When Bi2Y6TeSe3 (space group C2/m) is calculated with r2SCAN+rVV10, the EFG tensor eigenvalue V_zz for Bi is 2.54 ×10²¹ V/m², the asymmetry parameter η of the Bi EFG tensor is 0.58, the absolute value of the nuclear quadrupole coupling constant of bismuth is 26.0 MHz, the highest nuclear quadrupole resonance frequency of bismuth is 4.20 MHz, the EFG tensor eigenvalue V_zz for Te is 5.26 ×10²¹ V/m² and the asymmetry parameter η of the Te EFG tensor is 0.44.